Computed values

1. antiperovskite CSnY3: PBEsol + SOC plasma frequency 3.1 eV, Fermi velocity v_F (rms) 0.45 ×10⁶ m/s, DOS at E_F summed over both spin channels 0.41 per eV per atom, dimensionless electron–phonon coupling (EPC) strength λ 0.22, electron–phonon transport coupling constant λ_tr 0.25, median phonon energy weighted by α_tr²F(ω)/ω 18 meV
2. Hf3O8Ti (P-1, #2), negative charge carriers (e⁻): HSE06 + SOC (remark: The electrons are so heavy that they may hop rather than move in bands, which the calculation assumes) S (300 K, doping 1e+18 cm⁻³) -765 uV/K, S (300 K, doping 1e+19 cm⁻³) -566 uV/K, S (300 K, doping 1e+20 cm⁻³) -368 uV/K, S (300 K, doping 1e+21 cm⁻³) -169 uV/K
3. Cu2ZnVS4 (I-4): r²SCAN volume 18.4 Å3/atom
4. six-layer hexagonal barium ruthenate: r²SCAN percent expansion of the a axis for 1% volume expansion 0.33, axial strain ε_c (%) at a volume strain of 1% 0.34
5. cupromolybdite (Cu3Mo2O9): Meep, on r2SCAN+U with the gap of HSE06 WGP ER (λ = 193 nm) 34.7 dB, transmission of the wire grid at 193 nm 26 %
6. Ba4FeNbO8 (P2_1/c, #14): r2SCAN+U E_form -2.93 eV per atom
7. GaNi2Y2 (Immm, #71): MVS N(E) within ~0.2 eV of E_F 0.586 states/eV per atom
8. gallium antimonide (GaSb), H_i migration, zinc-blende, singly negative: RPA+ on r2SCAN's orbitals migration energy barrier for 3D percolation 0.95 eV
9. BaCdOSe (P6_3mc, #186), V_O (q = 0), 32 atoms/cell: HSE largest atomic shift in the host crystal 0.474 Å
10. Li4NbO12Ta3 (R3, #146), Eu_Li, Wyckoff 3a (0, 0, 0), at the chemical potential limit that most favors the defect: r2SCAN with HSE06 band edges (remark: further charges may be stable) formation energy with the Fermi level at midgap -0.61 eV
11. CaInO2 (P4/mmm, #123): r²SCAN theoretical VBM–CBM gap 0.00 eV
12. Mg5Nb3O12 (R3c, #161): GGA-PBEsol magnetization M 0.05 μ_B/atom
13. Bi2CaOTi2 (P4/mmm, #123): r²SCAN 2p orbital population per O atom (occupied states) 4.9, centroid of the occupied O 2p PDOS (E_F = 0) -6.32 eV
14. Na2Ba2O (P63/mmc): r²SCAN B_0 20 GPa
15. OSeSr2 (P4/nmm, #129): r2SCAN+rVV10 (remark: elastically unstable) C11 48.6 GPa, C12 101 GPa, C13 21.3 GPa, C33 108 GPa, C44 18.1 GPa, C66 45.6 GPa
16. AgCl6INa2 (P1, #1): r2SCAN+rVV10 m_e* 0.89 mₑ
17. chromium niobate (CrNbO4) (Pbcn, #60): r2SCAN+U m_e* 1.30 mₑ
18. NaMg3Al6Si6O18(BO3)3(OH)4 (R3m): r²SCAN (remark: signs depend on the cell's orientation) linear electrooptic coefficient r33 (electronic only) -0.32 pm/V, linear electrooptic coefficient r22 (electronic only) -0.18 pm/V, linear electrooptic coefficient r13 (electronic only) 0.03 pm/V, linear electrooptic coefficient r51 (electronic only) 0.03 pm/V
19. NiO12Sb3Sr4 (Im-3m, #229): r2SCAN+U C11 273 GPa, C12 85.3 GPa, C44 79.7 GPa
20. CsNdS2 (R-3m, #166), absolute temperature 300 K: r2SCAN+rVV10 lattice thermal conductivity along the a axis 3.8 W/m·K, lattice contribution to the b-axis thermal conductivity 3.8 W/m·K, lattice thermal conductivity along the c axis 2.6 W/m·K
21. molybdenum sulfide selenide (MoSeS) (P-6m2, #187), Nb_Mo, Wyckoff 1a (0, 0, 0), at the chemical potential limit that most favors the defect: r2SCAN+rVV10 with HSE06 band edges (remark: further charges may be stable) formation energy with the Fermi level at midgap -0.35 eV
22. O6SiTeZn (P-31c, #163), absolute temperature 300 K: r²SCAN phonon thermal conductivity 8.0 W/m·K, monoisotopic lattice thermal conductivity 8.1 W/m·K, κ_ph with boundary scattering for 100 nm grains 5.5 W/m·K, lattice contribution to the thermal diffusivity 2.9 mm²/s, isochoric volumetric heat capacity 2.73 MJ/(m³ K), heat-capacity-weighted anharmonic phonon linewidth as a percentage of frequency 1.2
23. CuLa4Ru (C2/c, #15): r²SCAN plasma frequency 1.99 eV, rms band velocity at the Fermi level 2.13 ×10⁵ m/s, product of resistivity and mean free path 28.6 ×10⁻¹⁶ Ω m², minimum plasma frequency 1.63 eV, largest principal plasma frequency 2.29 eV, resistivity scaling figure of merit ρλ for the best axis 22.7 ×10⁻¹⁶ Ω m²
24. BrCe2Cl5 (Pm, #6): r2SCAN+U occupied Cl 3p band center relative to the valence band maximum -2.83 eV